Calculations on tetragonal Cu2GaAl3 (space group P-4m2) with MACE-MPA-0 (machine-learned potential) yield a cell volume of 97.36 Å³, a number of formula units Z of 1 and a volume per atom of 16.23 Å³.
With r2SCAN+rVV10, we obtain for trigonal LiSb3Te2 (space group P-3m1) a unit cell volume of 170.1 Å³, a number of atoms in the cell of 6 and a volume per atom of 28.35 Å³.